With DFT-r2SCAN, we obtain for Fe₆SiB₂ (Immm, #71) a (ρλ)_max (worst transport axis) of 15.7 ×10⁻¹⁶ Ω m² and a current spin polarization of 60 %.
Calculations on Ga₃NiCa (I4mm, #107) with DFT-r2SCAN yield a (ρλ)_max (worst transport axis) of 12.2 ×10⁻¹⁶ Ω m².
With DFT-r2SCAN, we obtain for Pd5Ga6 (Immm) a (ρλ)_max (worst transport axis) of 16.6 ×10⁻¹⁶ Ω m².
With DFT-r2SCAN, we obtain for AuRh₂Ca₈ (Cm, #8) a (ρλ)_max (worst transport axis) of 40.6 ×10⁻¹⁶ Ω m².
Calculations on Ca2Ir2Zn3In (Cm) with DFT-r2SCAN yield a (ρλ)_max (worst transport axis) of 37.2 ×10⁻¹⁶ Ω m².
Calculations on La2Pt2Te (P4/mbm) with r²SCAN+rVV10 yield a (ρλ)_max (worst transport axis) of 32.5 ×10⁻¹⁶ Ω m².
Calculations on La6Ge2Te3Se (C2/m) with r²SCAN+rVV10 yield a (ρλ)_max (worst transport axis) of 33.8 ×10⁻¹⁶ Ω m².
With r²SCAN+rVV10, we obtain for Sn₂Au₂Sb (Cc, #9) a (ρλ)_max (worst transport axis) of 22.6 ×10⁻¹⁶ Ω m².
With DFT-r2SCAN, we obtain for Sc3Ti2Zn3 (Immm) a (ρλ)_max (worst transport axis) of 28.8 ×10⁻¹⁶ Ω m².
Calculations on Pd₂RhSc₆ (Immm, #71) with DFT-r2SCAN yield a (ρλ)_max (worst transport axis) of 42.1 ×10⁻¹⁶ Ω m² and a current spin polarization of -28 %.
With DFT-r2SCAN, we obtain for Co₅MnTi₂B₂ (P4/mbm, #127) a (ρλ)_max (worst transport axis) of 51.8 ×10⁻¹⁶ Ω m² and a current spin polarization of 41 %.
With DFT-r2SCAN, we obtain for AlZnAg₄ (Cmmm, #65) a (ρλ)_max (worst transport axis) of 12.0 ×10⁻¹⁶ Ω m².
With DFT-r2SCAN, we obtain for Ga₂AuPdSr (P4/nmm, #129) a (ρλ)_max (worst transport axis) of 31.7 ×10⁻¹⁶ Ω m².
Calculations on Ni₄Pr₃Ge₄ (Immm, #71) with DFT-r2SCAN yield a (ρλ)_max (worst transport axis) of 26.0 ×10⁻¹⁶ Ω m².
Calculations on NiFe (P-6m2, #187) with DFT-r2SCAN yield a (ρλ)_max (worst transport axis) of 10.6 ×10⁻¹⁶ Ω m² and a current spin polarization of 51 %.
With DFT-r2SCAN, we obtain for AlCr₄B₆ MAB phase a (ρλ)_max (worst transport axis) of 96.9 ×10⁻¹⁶ Ω m² and a current spin polarization of 33 %.